First-principles data

Crystal & Space group & Functional & Result & measured \\
\hline
AlTa & P6$_{3}$/mmc & PBEsol & lowest Γ-point phonon frequency excluding acoustic modes (imaginary reported as negative) 77.10 1/cm; direction-averaged CLTE at 300 K 6.695 ppm/°C; linear thermal expansion coefficient perpendicular to the c axis at 300 K 6.986 ppm/°C; linear thermal expansivity along c at 300 K 6.113 ppm/°C; Grüneisen parameter at 300 K 1.448; molar heat capacity at constant pressure and 300 K 46.86 J/(mol K) & AlTa (phase not stated): linear thermal expansion coefficient = 11.43 10⁻⁶/K \\
alpha-MnMoO4-type VCrO$_{4}$ & - & r2SCAN+U & constant-volume heat capacity (Cv, 50 K) 10.8 J/(mol K); constant-volume heat capacity (Cv, 100 K) 37.8 J/(mol K); constant-volume heat capacity (Cv, 200 K) 81.6 J/(mol K); constant-volume heat capacity (Cv, 298 K) 105.6 J/(mol K); constant-volume heat capacity (Cv, 600 K) 134.4 J/(mol K); constant-volume heat capacity (Cv, 1000 K) 143.4 J/(mol K) & - \\
In$_{2}$ScLa & P4/mmm & r²SCAN & energy above the convex hull 29 meV per atom; cohesive energy per atom 3.77 eV atom⁻¹; density of states at the Fermi level 0.59 per eV per atom; Sommerfeld constant without mass enhancement 5.52 mJ/(mol K²); theoretical density 6.49 g/cm³ & - \\
Sn$_{3}$Zr$_{5}$ & P6$_{3}$/mcm & r²SCAN & vibrational entropy at 50 K 28.0 J/(mol K); vibrational entropy at 100 K 97.6 J/(mol K); vibrational entropy at 200 K 209.6 J/(mol K); vibrational entropy at 298 K 283.2 J/(mol K); vibrational entropy at 600 K 419.2 J/(mol K); vibrational entropy at 1000 K 520.8 J/(mol K) & - \\